According to SevenNet-0 (machine-learned potential), monoclinic GeSi$_2$ [C2/m, no. 12] has a conventional cell volume of 256.3 Å³ and a number of formula units Z of 4.

According to N12, rhombohedral Ta$_7$Au$_6$ [R$\bar{3}$m, no. 166] has a conventional cell volume (hexagonal axes) of 683.8 Å³ and a number of atoms in the cell of 39.

According to r²SCAN+rVV10, Pb2CdO2Cl2 [C2/m] has a conventional cell volume (Z = 2) of 299.4 Å³ and a volume per atom of 21.38 Å³.

At the DFT (r2SCAN) level, tetragonal NaHfAu$_2$ [P4/nmm, no. 129] shows a conventional cell volume of 170.6 Å³ and a number of atoms in the cell of 8.

At the DFT (r2SCAN) level, triclinic Bi$_3$VO$_7$ [P$\bar{1}$, no. 2] shows a conventional cell volume (44 atoms) of 687.7 Å³.

According to mBEEF, orthorhombic CrRu$_3$ [Imm2, no. 44] has a conventional cell volume of 102.2 Å³ and a number of formula units Z of 2.

At the DFT-PBEsol level, TlGaTi2S6 [Pmm2] shows a conventional cell volume (10 atoms) of 227.5 Å³.

At the r²SCAN+D3(BJ)-ATM level, tetragonal Sc$_2$ZrGaC [P4/mmm, no. 123] shows a conventional cell volume (5 atoms) of 88.37 Å³ and a volume per atom of 17.67 Å³.

At the DFT (r2SCAN) level, tetragonal Li$_3$Mn$_5$Te$_8$ [P$\bar{4}$m2, no. 115] shows a conventional cell volume (Z = 1) of 491.4 Å³.

According to mBEEF, trigonal TaRe$_2$MoP$_4$ [P3m1, no. 156] has a conventional cell volume of 113.9 Å³ and a number of atoms in the cell of 8.

According to DFT-PBEsol, trigonal AlSc$_2$Ga$_3$N$_6$ [P3m1, no. 156] has a conventional cell volume (Z = 1) of 118.1 Å³.

At the DFT-PBEsol level, monoclinic NbAs$_2$ (niobium diarsenide) [C2/m, no. 12] shows a conventional cell volume (Z = 4) of 212.6 Å³.

According to DFT (r2SCAN), rhombohedral Rh$_8$Zn$_3$Si$_5$ [R3, no. 146] has a conventional cell volume (hexagonal axes) of 635.0 Å³ and a number of formula units Z of 3.

At the HSE03 level, hexagonal HfO (hafnium(II) oxide) [P$\bar{6}$2m, no. 189] shows a conventional cell volume of 74.66 Å³ and a number of formula units Z of 3.

At the MACE-MPA-0 (machine-learned potential) level, hexagonal PtAu$_3$ [P$\bar{6}$m2, no. 187] shows a conventional cell volume (4 atoms) of 69.90 Å³.

At the r²SCAN+rVV10 level, orthorhombic Lu$_2$Se$_3$ (lutetium sesquiselenide) [Fddd, no. 70] shows a conventional cell volume of 2121 Å³, a number of atoms in the cell of 80 and a volume per atom of 26.51 Å³.